DFT results

## In2CdGeN4 (I-42m, tetragonal)
r2SCAN+rVV10 results
bulk modulus B: 154 GPa